First-principles data

crystal, symmetry, method, refractive index extrapolated to infinite wavelength, ε∞, refractive index at a wavelength of 589 nm, birefringence in the long-wavelength limit, birefringence Δn at 589 nm, direct absorption onset at α = 1 μm⁻¹ [eV]
Rb2Sc2NpTe6, C2/m, r2SCAN+rVV10 shifted to the HSE06 gap, 2.69, 7.21, 3.02, 0.405, 0.650, 1.60